Calculated properties

rhombohedral Y2TiAl3 (R-3m) | r2SCAN (remark: The state that began with all its spins parallel has lost its moments, and lies 22 meV per spin above this order in r2SCAN, which is far less than parallel spins do in the model. So its spins don't follow the model, and none of these values can be relied on) | Neel temperature 181 K | mean field temperature 230 K | Curie Weiss temperature -251 K | slowest magnon speed 78 km/s
trigonal CsSc(SO4)2 (P-3m1) | r2SCAN | electron density of states mass 2.1 m_e | effective density of conduction states at 300 K 7.4e+19 per cm³ | distance to the next conduction band 0.27 eV | hole mass 5.5 m_e | hole density of states mass 20 m_e | effective density of valence states at 300 K 2.2e+21 per cm³